{"compound": "rock-salt LiCl", "space_group": "Fm-3m", "method": "DFT (LDA)", "volume of the conventional unit cell [Å³]": 123.2, "number of atoms in the cell": 8, "volume per atom [Å³]": 15.40}